First-principles data

| Compound | Symmetry | Case | Functional | Remark | Sommerfeld coefficient γ [mJ/(mol K²)] |
|---|---|---|---|---|---|
| MgCoAs(110) surface | Pnma | 5.0 Å slab | PBEsol+DMFT | - | 20.982 |
| TiAl₃N₄ | Pm3̄m | - | PBEsol+DMFT | - | 4.456 |
| CoRh | Amm2 | in the unit cell of FeCo | PBEsol+DMFT | doubtful: the result may owe much to the strain of another method's geometry | 11.284 |
| TiAlMo₅ | Fmm2 | - | PBEsol+DMFT | - | 13.650 |
| Pt₁₂Ni₂Ru | I4/m | - | PBEsol+DMFT | - | 73.92 |
| MgRuCo2C | P4/mmm | +3% biaxial strain in the (001) plane | PBEsol+DMFT | - | 39.920 |
| Nb2VRh | P4/mmm | - | PBEsol+DMFT | - | 10.012 |
| MgTaRu₂(110) surface | Fm3̄m | 6.6 Å slab | PBEsol+DMFT | - | 7.648 |
| BaPbTiNbO6 | I4/mmm | at 4.5 GPa | PBEsol+DMFT | - | 8.01 |
| FeCu₂Al₄ | Fmmm | - | PBEsol+DMFT | - | 10.934 |
| Hf₄VMoN₄ | Cm | - | PBEsol+DMFT | - | 12.52 |
| MgNb₂O₅ | Cmcm | - | PBEsol+DMFT | - | 5.016 |
| Pd6NiBi | P4/mmm | +2% uniaxial strain along [001], other dimensions held | PBEsol+DMFT | - | 28.064 |
| VCo₃Al₂ | P4/mmm | - | PBEsol+DMFT | - | 37.446 |
| HfMn₂ | P6₃/mmc | - | PBEsol+DMFT | - | 15.360 |
| TaNiTe₅ | Cmcm | - | PBEsol+DMFT | - | 4.333 |
| Co₄Pd₃Pt₂ | C2/m | in the unit cell of Co₄Pd₃Ni₂ | PBEsol+DMFT | - | 133.83 |
| Ir₂CoNiAl₄ | P4mm | - | PBEsol+DMFT | - | 17.728 |
| Nb₄Ni₄SiGe₃ | I4mm | - | PBEsol+DMFT | - | 30.84 |
| ZrNi2Si2 | I4/mmm | - | PBEsol+DMFT | - | 6.480 |
| Ta2RuPt | Cmmm | -0.8% uniaxial strain along [001] | PBEsol+DMFT | - | 4.948 |
| NiAuIn4 | P4/mmm | - | PBEsol+DMFT | - | 5.298 |
| Ni₂In₃ | P3̄m1 | - | PBEsol+DMFT | - | 4.625 |
| LaTi₂Si₂N | I4/mmm | in the unit cell of LaRu₂Si₂N | PBEsol+DMFT | - | 19.512 |